Simulation summary

At the r2SCAN+rVV10 level, RhMnSe4 in P2/m (remark: other calculations of this phase find no net moment) shows a magnetic moment of 2.81 μB per formula unit.
At the DFT (r2SCAN) level, potassium lithium rhodium oxide (K3LiRhO4) in C2/c, #15 shows a magnetic moment of 0.00 μB per formula unit.
At the DFT (r2SCAN) level, MgHfAl in Pmmn shows a magnetic moment of 0.00 μB per formula unit.
According to r2SCAN+rVV10, Ca2AgSbO6 in P2_1/m, #11 has a magnetic moment of 0.00 μB per formula unit.
At the DFT (r2SCAN) level, FeRuPtGa intermetallic in F-43m, #216 shows a magnetic moment of 4.50 μB per formula unit.
According to HSEsol, potassium copper indium oxide (KCuIn2O4) in P-3m1, #164 has a magnetic moment of 0.00 μB per formula unit.
At the r2SCAN+rVV10 level, gallium sesquiselenide (Ga2Se3) in P3m1, #156 shows a magnetic moment of 0.00 μB per formula unit.
At the DFT (r2SCAN) level, GdScCu8Ga2 intermetallic in P-4m2, #115 (remark: another spin order may be lower) shows a magnetic moment of 7.04 μB per formula unit.
According to PBE+U, nickel bismuth platinum oxide (Ni3Bi2PtO8) in P-1, #2 (remark: another spin order may be lower) has a magnetic moment of 2.00 μB per formula unit.
At the HISS level, erbium indium oxide (Er3InO) in Pm-3m, #221 (remark: another spin order may be lower) shows a magnetic moment of 9.66 μB per formula unit.
At the r2SCAN+U level, VClF2 in Ima2, #46 shows a magnetic moment of 0.00 μB per formula unit.
According to DFT-PBEsol, LiGa2 intermetallic in Imma, #74 has a magnetic moment of 0.00 μB per formula unit.
At the DFT-PBEsol level, CrNi5 intermetallic in Amm2, #38 (remark: doubtful; another spin order may be lower) shows a magnetic moment of 0.92 μB per formula unit.
At the hybrid DFT (HSE06) level, Fe8Pt in I4/mmm shows a magnetic moment of 23.14 μB per formula unit.
At the revPBE level, FeCoPt2 intermetallic in F-43m, #216 (remark: another spin order may be lower) shows a magnetic moment of 5.44 μB per formula unit.
At the r2SCAN+rVV10 level, Mg8Hg2AlMoTe12 in P1, #1 shows a magnetic moment of 0.00 μB per formula unit.
According to DFT (r2SCAN), gadolinium uranium hafnium oxide (Gd2UHfO8) in R-3m, #166 (remark: the magnetic order is undecided) has a magnetic moment of 0.00 μB per formula unit.
According to rSCAN, RbCrSe2 in P-3m1 (remark: another spin order may be lower) has a magnetic moment of 3.0 μB per formula unit.
According to rVV10, FePtNi6 intermetallic in Cmcm, #63 (remark: another spin order may be lower) has a magnetic moment of 6.73 μB per formula unit.
According to DFT (r2SCAN), Ba5PdPb2 intermetallic in Fmmm, #69 has a magnetic moment of 0.00 μB per formula unit.
At the r2SCAN+rVV10 level, Li2BeZnGa2As4 in P-4m2, #115 shows a magnetic moment of 0.00 μB per formula unit.
According to DFT (r2SCAN), K2FeGeTe4 in I-42m has a magnetic moment of 4.0 μB per formula unit.
At the PBEsol+SOC level, barium nickel oxide (BaNi4O8) in R-3m, #166 (remark: other calculations of this phase find no net moment) shows a magnetic moment of 1.95 μB per formula unit.
According to HSEsol, potassium tetrachloridoferrate(III) (KFeCl4) in P2_1/c, #14 (remark: other calculations of this phase find no net moment) has a magnetic moment of 5.00 μB per formula unit.
At the DFT (r2SCAN) level, Mn5Al2B2 in Cmce shows a magnetic moment of 0.00 μB per formula unit.
According to r2SCAN+rVV10, Eu3GeS4Br2 in P31m, #157 has a magnetic moment of 21.0 μB per formula unit.
At the hybrid DFT (HSE06) level, barium molybdenum oxide (Ba3MoO6) in P2_1/c, #14 shows a magnetic moment of 0.00 μB per formula unit.
According to DFT (r2SCAN), calcium cadmium phosphide (Ca2CdP2) in Cmc2_1, #36 has a magnetic moment of 0.00 μB per formula unit.
At the r2SCAN+rVV10 level, MgSi2As2Br2 in R-3m shows a magnetic moment of 0.00 μB per formula unit.
According to DFT-PBEsol, TiCo2Ga intermetallic in I4/mmm, #139 (remark: other calculations of this phase find no net moment) has a magnetic moment of 0.99 μB per formula unit.
According to DFT (LDA), cesium manganese vanadium chloride (CsMnVCl6) in P312, #149 (remark: another spin order may be lower) has a magnetic moment of 7.00 μB per formula unit.
According to PBE+U, 2H-barium cobaltate in P6_3/mmc, #194 has a magnetic moment of 1.00 μB per formula unit.